Simulation summary

formula; symmetry; method; result
TlBiOSe; P4/nmm; r2SCAN+rVV10; "conduction-band effective mass parallel to the ab plane 0.18 m_e; electron mass parallel to the c-axis 0.29 m_e"
Al₄NPAs₂; P-4m2; GFN1-xTB (tight binding); lowest optical-branch frequency at the BZ center (negative for an imaginary mode) 56.66 cm^-1
Co₃AlSi₅; C2/c; DFT-r2SCAN; "average Co Bader charge -1.33 e; average Al Bader charge 2.16 e; average Si Bader charge 0.37 e"
Ag₂MgGeTe₄; I-42m; DFT-r2SCAN; mean atomic volume 32.0 Å³/atom
Li₂Sn(OH)₆·2H₂O; P2₁/c; r2SCAN+rVV10; heat capacity per unit mass at constant volume and 298 K 0.946 kJ/(kg K)
MgTi₂CrIr₂Al₂; P-4m2; DFT-r2SCAN; "distance between the nearest titanium and chromium atoms 2.63 Å; distance between the nearest titanium and iridium atoms 2.63 Å; distance between the nearest chromium and aluminum atoms 2.64 Å; distance between the nearest iridium and aluminum atoms 2.64 Å; distance between the nearest magnesium and aluminum atoms 2.68 Å"
C₇H₆N₄Zn; C2/c; r2SCAN+rVV10; "ω_max 3215 cm^-1; centroid of the phonon DOS 1061 cm^-1; equivalent Debye temperature for the first phonon frequency moment 2035 K; width of the widest forbidden frequency range between phonon bands 1437 cm^-1; zero-point energy (ZPE) 197.3 meV per atom; heat capacity per unit mass at constant volume and 298 K 0.804 kJ/(kg K)"
Mn2CoInC; P4/mmm; DFT-r2SCAN; "N_3d(EF) of Mn in states/(eV·Mn atom) 0.33; N_3d(EF) of Co in states/(eV·Co atom) 0.66; N_5s(EF) of In in states/(eV·In atom) 0.044; N_5p(EF) of In in states/(eV·In atom) 0.13; N_2p(EF) of C in states/(eV·C atom) 0.24"